Simulation summary

Calculations on Sn₄Ir₃RhSr₂ (P-4m2, No. 115) with r²SCAN yield a colour CIELAB (L*) of 79, a colour CIELAB (a*) of 0.00, a colour CIELAB (b*) of 6 and a colour CIELAB (C*) of 6. Calculations on SnTiAg₂S₄ (Pmn2₁, No. 31) with HSE yield a calculated least direct gap of 1.88 eV, a calculated band gap with spin-orbit coupling of 1.80 eV and a calculated least direct gap with spin-orbit coupling of 1.83 eV. With r2SCAN+U, we obtain for CoAcNaO₄ (P2₁/m, No. 11) a distance to the next valence band of its spin of 0.01 eV. With r²SCAN, we obtain for Au₇Mg (I4/mmm, No. 139) a volume of 17.4 Å³/atom.